{"formula": "Ba2O6PbTi", "sg": "Fm-3m, #225", "xc": "DFT-LDA", "unit cell volume [Å³]": 544.2, "number of formula units Z": 4, "volume per atom [Å³]": 13.60}
{"formula": "K3MnO4", "sg": "I-42m, #121", "xc": "HSE06 hybrid DFT", "unit cell volume (16 atoms) [Å³]": 298.9}
{"formula": "BaOTeZn", "sg": "P3m1, #156", "xc": "r2SCAN+rVV10", "unit cell volume (Z = 1) [Å³]": 100.8, "volume per atom [Å³]": 25.19}
{"formula": "CaRuSe5Si", "sg": "P2_1, #4", "xc": "r2SCAN meta-GGA", "unit cell volume [Å³]": 378.2, "number of formula units Z": 2, "volume per atom [Å³]": 23.64}
{"formula": "CoMoCl5", "sg": "Cmme", "xc": "r2SCAN+U+rVV10", "unit cell volume [Å³]": 733.3, "number of atoms in the cell": 28, "volume per atom [Å³]": 26.19}
{"formula": "RhTaZn", "sg": "P4/mmm, #123", "xc": "r2SCAN meta-GGA", "unit cell volume [Å³]": 362.4, "number of atoms in the cell": 24}
{"formula": "CaMnP2W", "sg": "I-4m2, #119", "xc": "DFT (PBEsol)", "unit cell volume [Å³]": 161.4, "number of atoms in the cell": 10}
{"formula": "chalcopyrite AgAlS2", "sg": "I-42d, #122", "xc": "r2SCAN0", "unit cell volume (Z = 4) [Å³]": 339.0}
{"formula": "ordered Sn0.25Ge0.75O", "sg": "I4mm, #107", "xc": "rVV10", "unit cell volume (16 atoms) [Å³]": 256.2}
{"formula": "Cu5Nb", "sg": "F-43m, #216", "xc": "SCAN+rVV10", "unit cell volume [Å³]": 296.1, "number of atoms in the cell": 24}
{"formula": "Fr2I6KY", "sg": "Fm-3m, #225", "xc": "SCAN+rVV10", "unit cell volume [Å³]": 1975, "number of formula units Z": 4}
{"formula": "CoNi3Si8", "sg": "Pmmm, #47", "xc": "PET-OMat-S (machine-learned potential)", "unit cell volume (12 atoms) [Å³]": 157.2}
{"formula": "Ir4Ru5", "sg": "I4/mmm", "xc": "DFT (PBEsol)", "unit cell volume (Z = 2) [Å³]": 245.6}
{"formula": "BaN2", "sg": "I4/mmm, #139", "xc": "r2SCAN meta-GGA", "unit cell volume (Z = 2) [Å³]": 112.0}
{"formula": "Al5Ba2Zn3", "sg": "Ibam, #72", "xc": "r2SCAN meta-GGA", "unit cell volume [Å³]": 905.2, "number of formula units Z": 4, "volume per atom [Å³]": 22.63}
{"formula": "AgGeSiTe4", "sg": "C2/c, #15", "xc": "r2SCAN+rVV10", "unit cell volume (56 atoms) [Å³]": 1760, "volume per atom [Å³]": 31.42}
{"formula": "C40 CrSi2", "xc": "DFT-LDA", "unit cell volume (9 atoms) [Å³]": 102.6, "volume per atom [Å³]": 11.40}
{"formula": "CoCuGa2Ge", "sg": "P3m1, #156", "xc": "r2SCAN meta-GGA", "unit cell volume [Å³]": 70.45, "number of formula units Z": 1}
{"formula": "Ba2N5PW", "sg": "P-1, #2", "xc": "r2SCAN meta-GGA", "unit cell volume [Å³]": 328.3, "number of formula units Z": 2}
{"formula": "α-O5V2", "xc": "HSE06+D3", "unit cell volume (Z = 2) [Å³]": 174.6}
{"formula": "Ag3Pd4Te", "sg": "I4/mmm, #139", "xc": "r2SCAN meta-GGA", "unit cell volume [Å³]": 268.2, "number of formula units Z": 2, "volume per atom [Å³]": 16.76}
{"formula": "Ag3BiTe4", "sg": "C2/m", "xc": "DFT (PBEsol)", "unit cell volume (Z = 2) [Å³]": 421.7}
{"formula": "Y2HfO5", "sg": "Pnma", "xc": "r2SCAN meta-GGA", "unit cell volume (Z = 4) [Å³]": 438.4}
{"formula": "CrPTi", "sg": "Pnma, #62", "xc": "r2SCAN meta-GGA", "unit cell volume (12 atoms) [Å³]": 160.2}